Calculated properties

Al₂In₂N₂PAs (space group Cm); LDA (remark: doubtful: it includes the strain energy of another functional's geometry); alloy formation enthalpy from the Cm parent compounds In₄N₂PAs and Al₄N₂PAs: 2.090 meV atom⁻¹